Calculated properties

Task: estimate the DFT (r2SCAN) result for IrNiAg2Al6 (space group Amm2).
Answer: volume of the unit cell (20 atoms) 293.3 Å³

Q: What does DFT (r2SCAN) give for rhombohedral MnZn6 (space group R-3m)?
A: The volume of the unit cell (hexagonal axes, 21 atoms) is 311.8 Å³.

Task: estimate the DFT (PBEsol) result for Cd3SbBr3 (space group Pm-3m).
Answer: conventional cell volume (Z = 1) 193.0 Å³

Q: What does DFT (r2SCAN) give for rhombohedral CuGeO3 (space group R3c)?
A: The cell volume V (hexagonal axes, 30 atoms) is 285.8 Å³.